Formula	Symmetry	Method	Molar heat capacity at constant volume at 50 K [J/(mol K)]	Molar heat capacity at constant volume at 100 K [J/(mol K)]	Molar heat capacity at constant volume at 200 K [J/(mol K)]	Molar heat capacity at constant volume at 298 K [J/(mol K)]	Molar heat capacity at constant volume at 600 K [J/(mol K)]	Molar heat capacity at constant volume at 1000 K [J/(mol K)]
alpha-Na$_{2}$S$_{2}$	-	r2SCAN meta-GGA	28.0	62.8	86.0	92.8	98.0	99.2
orthorhombic Cs$_{3}$PO$_{4}$	Pnma	r2SCAN meta-GGA	76.0	109.6	138.4	156.0	183.2	192.8
orthorhombic KCuO$_{2}$	Cmcm	r2SCAN meta-GGA	18.8	41.6	65.6	78.8	93.2	97.2
orthorhombic Cu$_{3}$NbSe$_{2}$S$_{2}$	Cmm2	r2SCAN meta-GGA	56.8	118.4	168.0	184.0	195.2	198.4
trigonal BaAl$_{2}$Ti$_{2}$O$_{8}$	P$\bar{3}$	r2SCAN meta-GGA	46	104	182	230	291	311
MoP	P-6m2	r2SCAN meta-GGA	3.8	16.6	34.8	42.0	47.8	49.0
tetragonal BaAg$_{2}$S$_{2}$	I4/mmm	r2SCAN meta-GGA	62.0	96.0	115.5	120.5	123.5	124.5
tetragonal HgCdTe$_{2}$	P$\bar{4}$m2	r2SCAN+rVV10	57.2	83.6	95.2	97.6	99.2	99.6